DFT results

a-SiO2/a-HfO2 (oxide layer: 50% Mg + 50% Y) was studied in r2SCAN meta-GGA (remark: a learned potential made the glass), where its threshold shift equals -0.422 V, its added thickness equals 2.02 Å and its energy per cation from its crystalline oxide equals 0.022 eV. Within r2SCAN meta-GGA, a-SiO2/a-HfO2 (oxide layer: 75% Li + 25% Lu) (remark: a learned potential made the glass) is found to have a threshold shift of -0.714 V, an added thickness of 1.31 Å and an energy per cation from its crystalline oxide of -0.534 eV. amorphous SiO2/largely crystalline HfO2 with an oxide layer whose cations are 75% Ba and 25% V was studied in r2SCAN meta-GGA (remark: a learned potential made the glass), where its threshold shift equals -1.229 V, its added thickness equals 3.204 Å and its energy per cation from its crystalline oxide equals -1.450 eV.